formula, case, functional, metastable transition level above valence band (-1/-2) [eV], metastable transition level below conduction band (-1/-2) [eV]
m-HfO2, carbon-on-oxygen substitution adjacent to a titanium-on-hafnium substitution, DFT-HSE06, 2.97, 2.72